First-principles data

Mg2CdY3Cu3 (#38) was studied in HSE06, where its cell volume V (18 atoms) equals 387.2 Å³.
Within r2SCAN, LaAu2 (I41/amd) is found to have a cell volume V (12 atoms) of 303.4 Å³.
Within PBEsol, ordered Si0.5Ge0.5O2 (#18) is found to have a conventional cell volume of 101.4 Å³ and a number of atoms in the cell of 12.
Within PET-OMat-S (machine-learned potential), Tl2MnSnBr6 (#148) is found to have a cell volume V (hexagonal axes) of 1029 Å³ and a number of atoms in the cell of 30.
ScNi4Au (#216) was studied in PBEsol, where its volume of the unit cell (Z = 4) equals 304.0 Å³ and its volume per atom equals 12.67 Å³.
SnGeS2 (#11) was studied in r2SCAN+rVV10, where its volume of the conventional unit cell equals 363.8 Å³, its number of formula units Z equals 4 and its volume per atom equals 22.74 Å³.
Within PET-MAD-S 1.6 (machine-learned potential), Cs2In2Br3F3 (#160) is found to have a unit cell volume (hexagonal axes) of 861.0 Å³ and a number of formula units Z of 3.
Within LDA, ordered In0.75Al0.25Sb (#25) is found to have a volume of the conventional unit cell (8 atoms) of 260.4 Å³.
Cd3Sn3Se5Te (#156) was studied in r2SCAN, where its cell volume (12 atoms) equals 406.0 Å³ and its volume per atom equals 33.83 Å³.
Within r2SCAN, BaMgAg2In (#119) is found to have a volume of the unit cell (10 atoms) of 266.1 Å³.
niobium nitride (#166) was studied in PBEsol, where its conventional cell volume (hexagonal axes) equals 188.6 Å³, its number of atoms in the cell equals 18 and its volume per atom equals 10.48 Å³.
B5N2P2As (#119) was studied in HSE06, where its cell volume equals 190.0 Å³ and its number of atoms in the cell equals 20.
Within rVV10, In2SrF4 (#139) is found to have a unit cell volume (14 atoms) of 266.0 Å³.
Within PBEsol, rock salt strontium selenide (#225) is found to have a volume of the conventional unit cell of 237.2 Å³, a number of atoms in the cell of 8 and a volume per atom of 29.65 Å³.
Within PBEsol, Hg2Tl4SeO (P2/m) is found to have a unit cell volume (8 atoms) of 216.0 Å³.
Within AM05, TaSn2 (I4/mcm) is found to have a volume of the unit cell of 260.8 Å³, a number of formula units Z of 4 and a volume per atom of 21.73 Å³.
δ-aluminum oxyhydroxide (#31) was studied in PBE0, where its unit cell volume (8 atoms) equals 56.16 Å³ and its volume per atom equals 7.020 Å³.
Within r2SCAN+rVV10, monoclinic potassium hexachlorostannate is found to have a volume of the conventional unit cell of 486.9 Å³, a number of formula units Z of 2 and a volume per atom of 27.05 Å³.
Within r2SCAN, TaNiIrZn (#216) is found to have a unit-cell volume (16 atoms) of 225.4 Å³ and a volume per atom of 14.09 Å³.
Y3NbRu4 (#123) was studied in PET-OMat-S (machine-learned potential), where its cell volume equals 150.0 Å³ and its number of formula units Z equals 1.
Within r2SCAN, PdAu (#166) is found to have a cell volume (hexagonal axes, 6 atoms) of 97.41 Å³ and a volume per atom of 16.23 Å³.
Within r2SCAN, Bi4(BO3)4(O2) (#2) is found to have a unit cell volume of 290.4 Å³ and a number of atoms in the cell of 22.
Within r2SCAN, WRuCoIr (#47) is found to have a cell volume V of 53.41 Å³ and a number of formula units Z of 1.
Co2Al3 (P-3m1) was studied in PBEsol, where its cell volume V (5 atoms) equals 66.55 Å³.